Task: estimate the DFT-r2SCAN result for AgSnSe$_2$ in R$\bar{3}$m, #166.
Answer: reflectance dip wavelength 490 nm and reflectance at the dip minimum 33 %

Q: What does DFT-r2SCAN give for LaPt4Zn in F-43m?
A: The reflectance dip wavelength is 680 nm and the reflectance at the dip minimum is 50 %.

Q: What does DFT-r2SCAN give for LaMg$_{11}$Rh in C2/m, #12?
A: The reflectance dip wavelength is 460 nm and the reflectance at the dip minimum is 62 %.

Q: What does DFT-r2SCAN give for Ti3Ni in Cmcm?
A: The reflectance dip wavelength is 560 nm and the reflectance at the dip minimum is 52 %.

Q: What does DFT-r2SCAN give for Mo$_6$Co$_7$ in R$\bar{3}$m, #166?
A: The reflectance dip wavelength is 460 nm and the reflectance at the dip minimum is 58 %.

Q: What does DFT-r2SCAN give for CuCo$_5$S$_8$ in F$\bar{4}$3m, #216?
A: The reflectance dip wavelength is 400 nm and the reflectance at the dip minimum is 36 %.

Q: What does r²SCAN+rVV10 give for Sr$_4$PtAsO in I4mm, #107?
A: The reflectance dip wavelength is 540 nm and the reflectance at the dip minimum is 25 %.

Task: estimate the DFT-r2SCAN result for Y$_2$Sc$_2$Sn$_2$N in I4/mmm, #139.
Answer: reflectance dip wavelength 420 nm and reflectance at the dip minimum 35 %

Task: estimate the DFT-r2SCAN result for ScMgCu4 in F-43m.
Answer: reflectance dip wavelength 490 nm and reflectance at the dip minimum 52 %

Task: estimate the DFT-r2SCAN result for CaY$_2$Zr$_3$N$_6$ in C2/m, #12.
Answer: reflectance dip wavelength 580 nm and reflectance at the dip minimum 3 %

Task: estimate the DFT-r2SCAN result for Ni2AuIn in Fm-3m.
Answer: reflectance dip wavelength 440 nm and reflectance at the dip minimum 41 %

Task: estimate the DFT-r2SCAN result for Sc$_6$SeS$_5$ in C2/m, #12.
Answer: reflectance dip wavelength 400 nm and reflectance at the dip minimum 4 %

Q: What does DFT-r2SCAN give for L12 ScAl$_3$?
A: The reflectance dip wavelength is 420 nm and the reflectance at the dip minimum is 58 %.

Task: estimate the DFT-r2SCAN result for SrNi$_4$C$_2$ in Cmmm, #65.
Answer: reflectance dip wavelength 570 nm and reflectance at the dip minimum 44 %

Q: What does DFT-r2SCAN give for SrPdPtSn$_2$ in I$\bar{4}$m2, #119?
A: The reflectance dip wavelength is 470 nm and the reflectance at the dip minimum is 32 %.

Q: What does DFT-r2SCAN give for RuCuZn$_6$ in Cmmm, #65?
A: The reflectance dip wavelength is 520 nm and the reflectance at the dip minimum is 47 %.